Simulation summary

When a neutral hafnium-site vacancy in orthorhombic Ba3HfF10 [No. 63] (hafnium-rich environment) is calculated with r2SCAN, the variation of the total magnetic moment is 0.0 Bohr magnetons. We ran r2SCAN+U on a neutral O vacancy in Sr2CoWO6 [P-1] (site 2i at 0.29 0.52 0.29, O-rich) and found that its variation of the total magnetic moment is 0.0 Bohr magnetons. When a neutral lead-site vacancy in orthorhombic dilead oxycarbonate [No. 19] (4a position, fractional coordinates 0.05, 0.24, 0.65, lead-rich environment) is calculated with r2SCAN, the variation of the total magnetic moment is 0.0 Bohr magnetons.